crystal, space group, system, functional, remark, result, experiment
PbTi2O6, C2/m, "interstitial Ti, in equilibrium with the phases into which the crystal would decompose", r2SCAN with HSE06 band edges, further charges may be stable, energy of formation for net charge +4 with the electron chemical potential at the VBM -4.84 eV; energy of formation for net charge 0 with the electron chemical potential at the VBM 3.77 eV, -
C6H4CuN2O10, C2/c, -, r2SCAN+rVV10, -, stiffness coefficient c46 -0.4 GPa, -
Al2Y5Sb, "I4/mcm, #140", -, r²SCAN, -, volume per atom 27.2 A^3/atom, -
alpha-SeO2, -, -, rVV10, -, ΔE_f -0.77 eV per atom, formation enthalpy = -226 kJ/mol
Co5Hf, "F-43m, #216", -, r²SCAN, -, abs(m_spin) on Hf (SOC) 0.34 Bohr magnetons; total spin moment M_spin with spin–orbit coupling (SOC) 7.66 μB per formula unit, -
WSF4, "Pca21, #29", -, r2SCAN+U+rVV10 shifted to the HSE06 gap, -, direct absorption edge (α = 1 μm⁻¹) 4.20 eV; calculated onset energy in excess of the band gap E_g 0.02 eV; direct absorption edge (α = 10 μm⁻¹) 4.26 eV; α at 589 nm (direct transitions only) 0.00 per μm; ideal solar conversion efficiency of a 0.5 micron thick PV cell without phonon-assisted absorption 0.0 %, -
SnY3Tl3S8, "R-3m, #166", -, r2SCAN+rVV10, -, nearest-neighbour Sn–S distance 2.60 Å; nearest-neighbour Y–S distance 2.72 Å; nearest-neighbour Tl–S distance 3.20 Å, -
CdLaZnIn2, I-4m2, -, GGA-PBEsol, -, ΔE_f -0.34 eV per atom, -
SnTl2TeSe, "P21/m, #11", -, r2SCAN+rVV10, -, "plasma frequency 0.77 eV; root-mean-square Fermi velocity 4.08 ×10⁵ m/s; ρ·λ 363 ×10⁻¹⁶ Ω m²; lowest plasma frequency ω_p 0.68 eV; ω_p,max 0.83 eV; product of bulk resistivity and mean free path (ρ_0λ) along the optimal axis 310 ×10⁻¹⁶ Ω m²", -
GaCuV4C2, "P-6m2, #187", -, r²SCAN, -, ΔE_f -0.43 eV per atom, -
MoK2O2S2, "C2/c, #15", -, r2SCAN+rVV10, -, magnitude of the Mo quadrupole coupling constant 2.17 MHz; position of the highest-frequency peak in the molybdenum NQR spectrum 0.578 MHz; electric field gradient V_zz at O -1.73 ×10²¹ V/m²; asymmetry parameter η of the O EFG tensor 0.04; magnitude of the O quadrupole coupling constant 1.07 MHz; position of the highest-frequency peak in the oxygen NQR spectrum 0.321 MHz, -
CoBO3, P-1, -, r2SCAN+U, -, hull distance 114 meV/atom; mass density 3.30 g/cm^3, -
PuCe2CaN4, "Imma, #74", -, HSE, -, calculated bandgap energy 0.00 eV, -
(001) KPO2F2 surface, "Pnma, #62", "terminated by 2 F, with K beneath, from the bulk band edges", r²SCAN, -, E_vac − E_VBM 7.51 eV, -
CuPtZr2, "P21/m, #11", -, r²SCAN, -, "plasma frequency 2.96 eV; root-mean-square Fermi velocity 2.96 ×10⁵ m/s; ρ·λ 18.4 ×10⁻¹⁶ Ω m²; lowest plasma frequency ω_p 2.72 eV; ω_p,max 3.29 eV; product of bulk resistivity and mean free path (ρ_0λ) along the optimal axis 15.4 ×10⁻¹⁶ Ω m²", -
ThSi2-type BaGe2, -, -, r²SCAN, -, superconducting energy gap 0.78 meV; relative variation of the superconducting energy gap Δ 31 %; London penetration length 98 nm; coherence length ξ 66 nm; renormalized Sommerfeld coefficient γ_0(1 + λ_ep) 5.1 mJ/(K² mol of formula units); N_↑(E_F) + N_↓(E_F) 0.39 per eV per atom, -